{"formula": "Lu2MoO6", "sg": "P2/c", "case": "temperature: 300", "xc": "Boltzmann equation in the hybrid HSE06", "directionally averaged HSE06 κ_L at 300 K [W/mK]": 3.72, "LTC in the most thermally resistive direction at 300 K from the phonon Boltzmann equation at the HSE06 level [W/mK]": 3.21, "ratio of maximum to minimum directional lattice thermal conductivity at 300 K from the Boltzmann transport equation with HSE06": 1.38, "mode-averaged phonon linewidth normalized by frequency at 300 K with the HSE06 hybrid functional [%]": 2.5, "coherence (tunnelling) conductivity normalised to total κ_L at 300 K (HSE06 + BTE) [%]": 14.40}